BaAg2GeSe4 (I222), electrons | HSE06 + spin-orbit coupling | Seebeck coefficient at 900 K (doping 1e+18 per cm³) -549 μV/K | Seebeck coefficient at 900 K (doping 1e+19 per cm³) -366 μV/K | Seebeck coefficient at 900 K (doping 1e+20 per cm³) -184 μV/K | Seebeck coefficient at 900 K (doping 1e+21 per cm³) -76 μV/K
strontium zinc sulfide (Sr$_{2}$ZnS$_{3}$) (Pnma), valence-band holes | HSE06 + spin-orbit coupling | Seebeck coefficient at 900 K (doping 1e+18 per cm³) 720 μV/K | Seebeck coefficient at 900 K (doping 1e+19 per cm³) 522 μV/K | Seebeck coefficient at 900 K (doping 1e+20 per cm³) 326 μV/K | Seebeck coefficient at 900 K (doping 1e+21 per cm³) 145 μV/K
rubidium lanthanum oxide (RbLaO$_{2}$) (R-3m), electrons in the conduction band | r²SCAN + spin-orbit coupling | Seebeck coefficient at 900 K (doping 1e+18 per cm³) -694 μV/K | Seebeck coefficient at 900 K (doping 1e+19 per cm³) -496 μV/K | Seebeck coefficient at 900 K (doping 1e+20 per cm³) -300 μV/K | Seebeck coefficient at 900 K (doping 1e+21 per cm³) -128 μV/K
Ba2MgB2S6 (C2/m), electrons | HSE06 + spin-orbit coupling | Seebeck coefficient at 900 K (doping 1e+18 per cm³) -654 μV/K | Seebeck coefficient at 900 K (doping 1e+19 per cm³) -456 μV/K | Seebeck coefficient at 900 K (doping 1e+20 per cm³) -259 μV/K | Seebeck coefficient at 900 K (doping 1e+21 per cm³) -83 μV/K
barium yttrium oxide (Ba$_{2}$Y$_{2}$O$_{5}$) (P4/mmm), electrons in the conduction band | r²SCAN + spin-orbit coupling | Seebeck coefficient at 900 K (doping 1e+18 per cm³) -597 μV/K | Seebeck coefficient at 900 K (doping 1e+19 per cm³) -399 μV/K | Seebeck coefficient at 900 K (doping 1e+20 per cm³) -209 μV/K | Seebeck coefficient at 900 K (doping 1e+21 per cm³) -71 μV/K
barium aluminum silicide (BaAl$_{2}$Si$_{2}$) (Cmcm), electrons in the conduction band | r²SCAN + spin-orbit coupling (remark: The undoped crystal's own electrons and holes change the coefficient by 10 μV/K or more up to 10²¹ per cm³ at 300 K, up to 10²¹ at 600 K and up to 10²¹ at 900 K, and the second set's often at heavier doping and lower temperature too. Those values hang on the overlap, and on giving electrons and holes the same relaxation time. r2SCAN can close a real gap) | Seebeck coefficient at 900 K (doping 1e+20 per cm³) -5 μV/K | Seebeck coefficient at 900 K (doping 1e+21 per cm³) -10 μV/K
barium zinc oxide (Ba$_{2}$ZnO$_{3}$) (C2/c), valence-band holes | r²SCAN + spin-orbit coupling | Seebeck coefficient at 900 K (doping 1e+18 per cm³) 797 μV/K | Seebeck coefficient at 900 K (doping 1e+19 per cm³) 598 μV/K | Seebeck coefficient at 900 K (doping 1e+20 per cm³) 400 μV/K | Seebeck coefficient at 900 K (doping 1e+21 per cm³) 199 μV/K
orthorhombic PbCsBr$_{3}$, electrons in the conduction band | HSE06 + spin-orbit coupling | Seebeck coefficient at 900 K (doping 1e+18 per cm³) -662 μV/K | Seebeck coefficient at 900 K (doping 1e+19 per cm³) -464 μV/K | Seebeck coefficient at 900 K (doping 1e+20 per cm³) -267 μV/K | Seebeck coefficient at 900 K (doping 1e+21 per cm³) -88 μV/K
thallium indium fluoride (TlIn$_{3}$F$_{10}$) (Pmma), electrons in the conduction band | HSE06 + spin-orbit coupling | Seebeck coefficient at 900 K (doping 1e+18 per cm³) -667 μV/K | Seebeck coefficient at 900 K (doping 1e+19 per cm³) -469 μV/K | Seebeck coefficient at 900 K (doping 1e+20 per cm³) -273 μV/K | Seebeck coefficient at 900 K (doping 1e+21 per cm³) -89 μV/K
SnCu$_{2}$BaSeS$_{3}$ (P1), valence-band holes | r²SCAN + spin-orbit coupling (remark: The undoped crystal's own electrons and holes change the coefficient by 10 μV/K or more up to 10¹⁸ per cm³ at 900 K, and the second set's often at heavier doping and lower temperature too. Those values hang on the gap, and on giving electrons and holes the same relaxation time. r2SCAN usually makes a gap too narrow. HSE06 gives these bands a gap of 1.97 eV) | Seebeck coefficient at 900 K (doping 1e+18 per cm³) 699 μV/K | Seebeck coefficient at 900 K (doping 1e+19 per cm³) 574 μV/K | Seebeck coefficient at 900 K (doping 1e+20 per cm³) 378 μV/K | Seebeck coefficient at 900 K (doping 1e+21 per cm³) 187 μV/K
Y$_{2}$O$_{2}$CN$_{2}$ (P6$_{3}$/mmc), valence-band holes | r²SCAN + spin-orbit coupling | Seebeck coefficient at 900 K (doping 1e+18 per cm³) 834 μV/K | Seebeck coefficient at 900 K (doping 1e+19 per cm³) 636 μV/K | Seebeck coefficient at 900 K (doping 1e+20 per cm³) 438 μV/K | Seebeck coefficient at 900 K (doping 1e+21 per cm³) 240 μV/K
alumotantite (TaAlO$_{4}$), valence-band holes | HSE06 + spin-orbit coupling | Seebeck coefficient at 900 K (doping 1e+18 per cm³) 807 μV/K | Seebeck coefficient at 900 K (doping 1e+19 per cm³) 608 μV/K | Seebeck coefficient at 900 K (doping 1e+20 per cm³) 411 μV/K | Seebeck coefficient at 900 K (doping 1e+21 per cm³) 218 μV/K
zinc gold fluoride (ZnAuF$_{5}$) (P-1), valence-band holes | r²SCAN + spin-orbit coupling | Seebeck coefficient at 900 K (doping 1e+18 per cm³) 795 μV/K | Seebeck coefficient at 900 K (doping 1e+19 per cm³) 596 μV/K | Seebeck coefficient at 900 K (doping 1e+20 per cm³) 398 μV/K | Seebeck coefficient at 900 K (doping 1e+21 per cm³) 200 μV/K
kesterite-type SnMgCu$_{2}$Se$_{4}$, electrons in the conduction band | r²SCAN + spin-orbit coupling (remark: The undoped crystal's own electrons and holes change the coefficient by 10 μV/K or more up to 10¹⁸ per cm³ at 600 K and up to 10¹⁹ at 900 K, and the second set's often at heavier doping and lower temperature too. Those values hang on the gap, and on giving electrons and holes the same relaxation time. r2SCAN usually makes a gap too narrow. HSE06 gives these bands a gap of 0.93 eV) | Seebeck coefficient at 900 K (doping 1e+18 per cm³) -133 μV/K | Seebeck coefficient at 900 K (doping 1e+19 per cm³) -173 μV/K | Seebeck coefficient at 900 K (doping 1e+20 per cm³) -156 μV/K
lanthanum magnesium aluminum sulfide (La$_{3}$MgAlS$_{7}$) (P6$_{3}$), electrons in the conduction band | r²SCAN + spin-orbit coupling | Seebeck coefficient at 900 K (doping 1e+18 per cm³) -674 μV/K | Seebeck coefficient at 900 K (doping 1e+19 per cm³) -476 μV/K | Seebeck coefficient at 900 K (doping 1e+20 per cm³) -279 μV/K | Seebeck coefficient at 900 K (doping 1e+21 per cm³) -97 μV/K
NaGaCl4 (P212121), holes | HSE06 + spin-orbit coupling (remark: The holes are so heavy that they may hop rather than move in bands, which the calculation assumes) | Seebeck coefficient at 900 K (doping 1e+18 per cm³) 834 μV/K | Seebeck coefficient at 900 K (doping 1e+19 per cm³) 636 μV/K | Seebeck coefficient at 900 K (doping 1e+20 per cm³) 438 μV/K | Seebeck coefficient at 900 K (doping 1e+21 per cm³) 241 μV/K